DFT results

r²SCAN run on triclinic CsC₄O₃N₂H₄I (#2) finished: isochoric specific heat capacity (298 K) = 0.467 J/(g K)
r²SCAN run on cubic LaY₃Po₄ (#221), substitutional Bi impurity at the Po site (next to 2 La and 4 Y), 1/16 substitution finished: near-Fermi-level density of states (DOS, window half-width ≈ 0.4 eV) = 0.697 states/eV per atom
at 1064 nm, r²SCAN carried to HSE06's gap by Miller's rule run on Ba5Nb2O10 (Cmc21), wavelength: 1064 finished: highest phase-matchable effective SHG coefficient at 1064 nm = 0.95 pm/V, d_eff²/n³ for phase-matched SHG at 1064 nm = 0.12 pm²/V², Kurtz–Perry effective NLO coefficient dKP at a fundamental wavelength of 1064 nm = 1.11 pm/V, largest nonlinear optical coefficient d at 1064 nm with all waves polarised in the same direction = 1.56 pm/V
r²SCAN run on monoclinic cesium niobium hydride (Cs₃NbH₈) (#8) finished: E_hull = 0.0 meV/atom, E_coh per atom = 2.52 eV/atom, calculated density = 3.75 g cm⁻³
r²SCAN run on tetragonal Ta-Pt-Sn compound Ta₄Pt₅Sn₅ (#82) finished: formation energy from the elements = -0.57 eV/atom
r²SCAN+rVV10 run on triclinic C₁₀H₆CoN₆NaO₈ (#2) finished: elastic stiffness C11 = 31.8 GPa, elastic stiffness C12 = 16.7 GPa, elastic stiffness C13 = 23.9 GPa, elastic stiffness C22 = 36.7 GPa, elastic stiffness C23 = 24.3 GPa, elastic stiffness C33 = 60.4 GPa
r²SCAN+SOC run on B20 RhSi (#198) (remark: The undoped crystal's own electrons and holes change the coefficient by 10 μV/K or more up to 10²¹ per cm³ at 300 K, up to 10²¹ at 600 K and up to 10²¹ at 900 K, and the second set's often at heavier doping and lower temperature too. Those values hang on the overlap, and on giving electrons and holes the same relaxation time. HSE06 gives these bands no gap) finished: thermoelectric power of the undoped crystal at 300 K = 15 uV/K, thermoelectric power of the undoped crystal at 600 K = 23 uV/K, thermoelectric power of the undoped crystal at 900 K = 22 uV/K
r²SCAN+U+rVV10 run on monoclinic CuBrCl (#8) finished: Cu 3d orbital occupancy per atom = 9.4, centre of gravity of the occupied Cu 3d states with respect to the top of the valence band = -3.40 eV, Br 4p orbital occupancy per atom = 5.4, centre of gravity of the occupied Br 4p states with respect to the top of the valence band = -2.07 eV, Cl 3p orbital occupancy per atom = 5.5, centre of gravity of the occupied Cl 3p states with respect to the top of the valence band = -2.49 eV
PBEsol run on Hf2ZrPt (P4/mmm) (remark: without LO-TO splitting) finished: highest Γ-point phonon frequency = 196 1/cm
PET-OMat-S (machine-learned potential) run on tetragonal Ta-Ru-Ni compound Ta₂RuNi (#123) finished: second-order elastic constant C44 = 93.02 GPa, Poisson's ratio (Hill) = 0.378, vL (polycrystal) = 4.600 km/s, transverse elastic wave velocity in the polycrystal = 2.040 km/s, Debye temperature from elastic constants = 276.8 K
LDA (VWN) run on Co4Au5 (I4/mmm), spins ferromagnetic finished: net magnetization = 0.79 μ_B/atom
HSE06 run on K2NiF4-type Ba₂SnO₄ finished: calculated Eg = 4.37 eV
WC run on Zr3Ir2PdAl3 (P-62m) finished: near-Fermi-level density of states (DOS, window half-width ≈ 0.2 eV) = 0.427 states/eV per atom
r²SCAN+rVV10 run on rhombohedral barium cadmium bromide (BaCd₃Br₈) (#166) finished: calculated direct band gap = 3.10 eV
r²SCAN run on orthorhombic Pd-Al-Sn compound Pd₈Al₂Sn (#71) finished: unscreened intraband plasma energy = 5.16 eV, lowest of the three principal unscreened plasma energies = 4.87 eV, localised surface plasmon Q factor (−ε1/ε2) for 633 nm light = 0.37, percentage of solar radiation absorbed by an opaque slab = 34 %, visible transmittance T_vis at a film thickness of 10 nm = 23 %, spectral width of the indefinite-permittivity range = 0.00 eV
AFQMC on cohesion (with the RPA's size correction) run on orthorhombic magnesium zinc oxide (Mg₂ZnO₃) (#71) finished: cohesive energy from auxiliary-field quantum Monte Carlo = 4.69 eV/atom, relative correlation contribution to the cohesive energy = 33 %
HSE06 run on hexagonal lanthanum beryllium aluminum sulfide (La₃BeAlS₇) (#173), substitutional Mg impurity at the Al site finished: charge-state transition level (−/0) referenced to the VBM = 0.04 eV, charge-state transition level (−/0) under the CBM = 2.97 eV
r²SCAN run on NH6AsO4 (I-42d), on the r2SCAN+rVV10 structure (remark: of the electrons alone, at long wavelengths) finished: RI = 1.58, double refraction = 0.0909; vs measured: refractive index = 1.522 (at 589.3 nm, along c)
PBEsol+D3 run on monoclinic cadmium mercury oxide (Cd₂HgO₃) (#9) (remark: doubtful) finished: hole conductivity effective mass (directional harmonic mean) = 1.146 mₑ
r²SCAN run on orthorhombic rubidium plutonium oxide (RbPu₂O₇) (#74) finished: effective density of states for holes at T = 300 K = 1.5e+20 cm^-3, energy separation to the next valence band of the same spin = 0.25 eV, ΔE to VB top of opposite spin = 0.34 eV
r²SCAN run on Ca4HoO(BO3)3 (Cm), at 300 K finished: 50% quantile of the κL-weighted phonon frequency distribution for a 100 nm grain size = 87 1/cm, 90% quantile of the κL-weighted phonon frequency distribution for a 100 nm grain size = 295 1/cm
r²SCAN+rVV10 run on AgNb2Se2S4 (C2/m) finished: zz component of the Ag electric-field-gradient tensor in its principal axis system = 10.7 ×10²¹ V/m², ηQ(Ag) = 0.07, zz component of the Nb electric-field-gradient tensor in its principal axis system = 6.52 ×10²¹ V/m², ηQ(Nb) = 0.68, absolute value of eQV_zz/h at the niobium nucleus = 50.5 MHz, highest NQR transition frequency for Nb = 8.09 MHz
r²SCAN run on monoclinic ordered In₀.₇₅Al₀.₂₅N (#8) finished: rms displacement of N along one axis at 0 K = 5.2 pm, rms displacement of N along one axis at 300 K = 7.2 pm, rms displacement of Al along one axis at 0 K = 4.4 pm, rms displacement of Al along one axis at 300 K = 6.5 pm, rms displacement of In along one axis at 0 K = 3.4 pm, rms displacement of In along one axis at 300 K = 6.9 pm
r²SCAN run on rhombohedral thallium yttrium oxide (TlY₃O₆) (#148) finished: O 2p orbital occupancy per atom = 4.9, centre of gravity of the occupied O 2p states with respect to the top of the valence band = -1.67 eV
r²SCAN run on trigonal Sr-La-Al compound Sr₃LaAl₈ (#156) finished: interband ε2 at 3 eV = 13, interband ε2 at 5 eV = 5.7
r²SCAN run on Co₂Fe₀.₇₅Ta₀.₂₅Ga (#225), chemically disordered alloy finished: average cobalt–iron nearest-neighbour (NN) separation = 2.48 Å, average cobalt–tantalum nearest-neighbour (NN) separation = 2.51 Å
r²SCAN run on monoclinic Ca₃OSe₂ (#15) finished: average Bader volume of Ca = 13.9 Å3, average Bader volume of O = 17.4 Å3, average Bader volume of Se = 40.6 Å3
r²SCAN run on tetragonal HfSiO₄ (#141), complex formed by a Si-on-Hf antisite and H in an interstitial position finished: metastable charge-state transition level (0/+) referenced to the VBM = 3.54 eV, metastable charge-state transition level (−/0) referenced to the VBM = 2.66 eV, metastable charge-state transition level (2−/−) referenced to the VBM = 6.24 eV
r²SCAN run on CaLaON (R3m) finished: me* (DOS) = 1.5 mₑ, conduction-band effective DOS at 300 K = 4.8e+19 cm^-3, energy distance from the lowest conduction band to the next = 2.53 eV, effective mass of a hole (m*h) = 8.4 mₑ, hole density-of-states effective mass = 23 mₑ, effective density of states for holes at T = 300 K = 2.7e+21 cm^-3
r²SCAN run on Ti₅Al₂C₃ MAX phase, 600 K (remark: metallic, and in good metals electrons carry most of the heat; by r2SCAN, their part is 46 W/(m K) at 300 K; the lattice part leaves out scattering by electrons, so may be too high) finished: κL along a = 15 W m⁻¹ K⁻¹, lattice thermal conductivity κl in the b direction = 15 W m⁻¹ K⁻¹, lattice part of the thermal conductivity along c = 5.9 W m⁻¹ K⁻¹
r²SCAN+rVV10 run on monoclinic lithium scandium plutonium telluride (Li₃Sc₂PuTe₆) (#12) finished: calculated Eg = 0.65 eV
HSE06 run on monoclinic Sr₂ZnSbO₆ (#14) finished: magnitude of the largest O magnetic moment within atomic spheres = 0.20 Bohr magnetons